DFT results

Task: estimate the PBEsol+SOC result for DyCuAs2 (P4/nmm) (remark: other calculations of this phase find no net moment).
Answer: net moment per formula unit 4.73 μB

Q: What does r2SCANh give for byströmite (magnesium antimonate)?
A: The net moment per formula unit is 0.00 μB.

Q: What does optPBE-vdW give for Ni$_3$Fe$_5$Mn$_2$ (No. 10) (remark: doubtful; another spin order may be lower)?
A: The net moment per formula unit is 9.16 μB.

Q: What does MS2 give for Pb2ZrRuO6 (C2/m) (remark: another spin order may be lower)?
A: The net moment per formula unit is 2.0 μB.

Q: What does r2SCAN+U give for vanadium difluoride (No. 31) (remark: the magnetic order is undecided)?
A: The net moment per formula unit is 0.00 μB.

Task: estimate the PBE result for vacancy-ordered double perovskite Cs2SnCl6 (Fm-3m).
Answer: net moment per formula unit 0.00 μB

Task: estimate the r2SCAN+U result for ZnMn2O4 (Fddd).
Answer: net moment per formula unit 0.00 μB

Q: What does r2SCAN+rVV10 give for Cr$_2$K$_2$HAsO$_{10}$ (No. 144)?
A: The net moment per formula unit is 0.00 μB.

Task: estimate the r2SCAN+rVV10 result for CrTlO$_2$ (No. 11).
Answer: net moment per formula unit 0.00 μB

Q: What does r²SCAN give for Nb$_2$Hg$_2$O$_7$ (No. 227)?
A: The net moment per formula unit is 0.00 μB.

Task: estimate the SCAN+rVV10 result for IrPd$_3$Co$_4$ (No. 71) (remark: another spin order may be lower).
Answer: net moment per formula unit 9.37 μB

Q: What does r²SCAN give for AmK$_3$F$_8$ (No. 139)?
A: The net moment per formula unit is 4.00 μB.